1. Ta₄GaSi (I422, no. 97): PBEsol cell volume 193.9 Å³, number of formula units Z 2, volume per atom 16.16 Å³
2. MgLaPd₂ (P4/mmm, no. 123): r2SCAN+SOC cell volume (Z = 1) 80.91 Å³
3. SrNiCuIn (R3m, no. 160): r²SCAN cell volume (hexagonal axes) 268.8 Å³, number of atoms in the cell 12
4. CaLa₃As₄ (Pm3̄m, no. 221): r2SCAN+rVV10 cell volume 230.9 Å³, number of formula units Z 1, volume per atom 28.86 Å³
5. AgIrO3 (Fd-3m): r²SCAN cell volume (80 atoms) 1019 Å³, volume per atom 12.74 Å³
6. MnRhP₄ (P2/m, no. 10): r²SCAN cell volume (Z = 1) 82.73 Å³, volume per atom 13.79 Å³
7. K₂₃Zr₁₂ClO₃₆ (P1, no. 1): HSE06 cell volume (Z = 1) 1307 Å³
8. La5Si (Cmmm): PET-OMat-S (machine-learned potential) cell volume (12 atoms) 378.5 Å³
9. Ni₃RuAl₄ (Im3̄m, no. 229): r²SCAN cell volume (Z = 2) 194.6 Å³, volume per atom 12.16 Å³
10. orthorhombic PtSi (Pnma, no. 62): r²SCAN cell volume 120.6 Å³, number of atoms in the cell 8
11. Ag₄Te₃S₈ (R3̄m, no. 166): r²SCAN cell volume (hexagonal axes) 1047 Å³, number of formula units Z 3, volume per atom 23.27 Å³
12. Pr3MnZn10 (Pmmm): PBE cell volume (14 atoms) 287.4 Å³